Simulation summary

Q: What does r2SCAN give for kesterite Cu2CdGeS4?
A: The unit-cell volume (16 atoms) is 317.3 Å³.

Task: estimate the PBEsol result for Co2 Er1 Si2 in I4/mmm.
Answer: unit-cell volume (10 atoms) 140.9 Å³

Q: What does r2SCAN+D3(BJ) give for Hf1 Pt1 Sn1 Te6 in P3m1?
A: The unit-cell volume (9 atoms) is 264.4 Å³.

Task: estimate the WC result for In in Im-3m.
Answer: unit-cell volume (2 atoms) 51.61 Å³ and volume per atom 25.81 Å³

Task: estimate the PET-MAD-S 1.6 (machine-learned potential) result for O2 Si1 in C2.
Answer: unit-cell volume 408.9 Å³ and number of atoms in the cell 24

Task: estimate the r2SCAN result for Ti8ZnPt3 in C2/m.
Answer: unit-cell volume 381.1 Å³ and number of formula units Z 2

Task: estimate the PBEsol result for La5As4Sb in C2/m.
Answer: unit-cell volume 589.5 Å³ and number of formula units Z 2

Q: What does r2SCAN give for fluorite-type PtAl2 in Fm-3m?
A: The unit-cell volume is 206.0 Å³ and the number of atoms in the cell is 12.

Task: estimate the HSE06 result for L12 Pt3Pb.
Answer: unit-cell volume (4 atoms) 67.84 Å³

Task: estimate the r2SCAN result for Sc6AlN7 in Immm.
Answer: unit-cell volume (Z = 2) 307.2 Å³

Task: estimate the r2SCAN+rVV10 result for Mg2 S2 Te3 Zn3 in R3m.
Answer: unit-cell volume (hexagonal axes) 784.3 Å³ and number of formula units Z 3

Q: What does r2SCAN give for CaYbHf2O6 in P21/m?
A: The unit-cell volume (Z = 2) is 253.8 Å³ and the volume per atom is 12.69 Å³.